Computed values

Calculations on orthorhombic ZnTaNbO6 in P21212 with DFT-r2SCAN yield an average Zn Bader charge of 1.45 e, an average Ta Bader charge of 3.00 e, an average Nb Bader charge of 2.85 e and an average O Bader charge of -1.22 e.

Calculations on orthorhombic Ag2(BF4)F2 in Pmc21 with DFT-r2SCAN yield an average Ag Bader charge of 1.08 e, an average B Bader charge of 2.52 e and an average F Bader charge of -0.78 e.

With r2SCAN+rVV10, we obtain for Ba2MgAg3Bi4 in P-4m2 an average Ba Bader charge of 1.31 e, an average Mg Bader charge of 1.50 e, an average Ag Bader charge of -0.30 e and an average Bi Bader charge of -0.80 e.

Calculations on tetragonal Zr2TiInC in P4/mmm with DFT-r2SCAN yield an average Zr Bader charge of 1.38 e, an average Ti Bader charge of 1.17 e, an average In Bader charge of -1.56 e and an average C Bader charge of -2.36 e.

With DFT-r2SCAN, we obtain for tetragonal Zn2OS in I-42d an average Zn Bader charge of 1.12 e, an average O Bader charge of -1.27 e and an average S Bader charge of -0.98 e.

With DFT-r2SCAN, we obtain for NaLi2RuH5 in Immm an average Na Bader charge of 0.84 e, an average Li Bader charge of 0.88 e, an average Ru Bader charge of 0.09 e and an average H Bader charge of -0.54 e.

With DFT-r2SCAN, we obtain for monoclinic Fe2RhPt6 in C2/m an average Fe Bader charge of 0.90 e, an average Rh Bader charge of 0.24 e and an average Pt Bader charge of -0.34 e.

Calculations on monoclinic Ni2Pt8Au in C2/m with DFT-r2SCAN yield an average Ni Bader charge of 0.56 e, an average Pt Bader charge of -0.14 e and an average Au Bader charge of 0.01 e.